DFT results

## cobalt trifluoride (CoF3) [No. 15]
r²SCAN+U results
G: 30 GPa
tensile modulus: 68 GPa

## Au5Ge3Sr4 [No. 8]
r²SCAN results
G: 25.9 GPa
tensile modulus: 64.8 GPa
Poisson ratio: 0.25
calculated density: 9.01 g/cm3
modulus of hydrostatic compression: 32.0 GPa
A_U: 1.7